HSE06 predicts that ZnCdSeTe [Cc, No. 9] has a unit cell volume (16 atoms) of 460.9 Å³.
PET-OMAD-S (machine-learned potential) predicts that CaC2-type barium carbide has a unit cell volume of 133.8 Å³ and a number of formula units Z of 2.
PBE+D4 predicts that Ga₂TeSe [P6̄m2, No. 187] has a unit cell volume of 218.1 Å³ and a number of formula units Z of 2.
HSE06+D3 gives infinite-layer CuSrO₂ [P4/mmm, No. 123] a unit cell volume of 50.88 Å³ and a number of formula units Z of 1.
r²SCAN+U gives InFeLi₂O₄ [I4̄m2, No. 119] a unit cell volume (16 atoms) of 159.8 Å³ and a volume per atom of 9.990 Å³.
r²SCAN+rVV10 predicts that Mo₃GaSe₃ [P3̄, No. 147] has a unit cell volume (Z = 2) of 289.2 Å³ and a volume per atom of 20.66 Å³.
r²SCAN+rVV10 gives Mg₂CuSe₆ [Pnnm, No. 58] a unit cell volume (18 atoms) of 390.6 Å³ and a volume per atom of 21.70 Å³.
r2SCAN gives cubic cesium lead bromide [Pm3̄m, No. 221] a unit cell volume of 209.2 Å³ and a number of atoms in the cell of 5.
r²SCAN+rVV10 predicts that Zn₁₄As₂S₁₇ [Cm, No. 8] has a unit cell volume of 2746 Å³ and a number of atoms in the cell of 132.
PBEsol predicts that Au₂Nb [P6/mmm, No. 191] has a unit cell volume (Z = 1) of 50.49 Å³ and a volume per atom of 16.83 Å³.
vdW-DF3-opt1 gives SrGe₄O₉ [C2, No. 5] a unit cell volume (Z = 2) of 350.0 Å³.
PBEsol gives Nd₂S₂Te [I4/mmm, No. 139] a unit cell volume of 264.5 Å³ and a number of formula units Z of 2.
PBEsol gives InMoO4F [C2/m] a unit cell volume (28 atoms) of 490.1 Å³.
r2SCAN gives θ-Ga₂Cu a unit cell volume (3 atoms) of 45.53 Å³ and a volume per atom of 15.18 Å³.
PBEsol predicts that SrPt2 [Fd-3m] has a unit cell volume of 466.2 Å³ and a number of formula units Z of 8.
HSE06 predicts that LaOSe [P21/c] has a unit cell volume (Z = 4) of 261.7 Å³.